Crystal, Space group, Method, Result
Sr2OS, R-3m, DFT (PBE), unit-cell volume (hexagonal axes) 268.4 Å³; number of atoms in the cell 12
Ca2Y3TiO8, Cm, DFT (r2SCAN), unit-cell volume 369.9 Å³; number of formula units Z 2; volume per atom 13.21 Å³
Pd2Ir2S5, P1, r2SCAN+rVV10, unit-cell volume (72 atoms) 1230 Å³
Ni6MnGeTe, Cmcm, r2SCAN+rVV10, unit-cell volume 474.1 Å³; number of atoms in the cell 36; volume per atom 13.17 Å³
CrTeSe4, P2/m, r2SCAN+rVV10, unit-cell volume 143.5 Å³; number of formula units Z 1
sodium lithium bromide NaLiBr2, P4/mmm, DFT (PBEsol), unit-cell volume 92.87 Å³; number of formula units Z 1
barium scandium oxide BaSc2O4, C2/c, DFT (r2SCAN), unit-cell volume (84 atoms) 1174 Å³; volume per atom 13.98 Å³
famatinite-type In3GaAs4, I-42m, DFT (r2SCAN), unit-cell volume (16 atoms) 431.3 Å³
barium tantalum oxide BaTaO2, C2/m, vdW-DF-C09, unit-cell volume (8 atoms) 115.0 Å³; volume per atom 14.38 Å³
Hg2AsI, R3m, PBEsol+D3, "unit-cell volume (hexagonal axes, Z = 3) 386.2 Å³; volume per atom 32.19 Å³"
magnesium zirconium oxide Mg2ZrO3, P31m, DFT (r2SCAN), unit-cell volume 766.1 Å³; number of formula units Z 12
hafnium tantalum nitride Hf2Ta2N5, C2/m, DFT (r2SCAN), unit-cell volume 211.5 Å³; number of formula units Z 2; volume per atom 11.75 Å³